tetragonal CsGdS4 [#125] by r²SCAN+rVV10 -> electric field gradient Vzz at Cs -12.8 ×10²¹ V/m², EFG asymmetry parameter η at the Cs site 0.00, absolute value of eQV_zz/h at the cesium nucleus 1.06 MHz, highest nuclear quadrupole resonance frequency of cesium 0.228 MHz, electric field gradient Vzz at Gd 3.77 ×10²¹ V/m², EFG asymmetry parameter η at the Gd site 0.00
tetragonal LaNi2GeP [#107] by DFT (r2SCAN) -> electric field gradient Vzz at P 5.59 ×10²¹ V/m², EFG asymmetry parameter η at the P site 0.00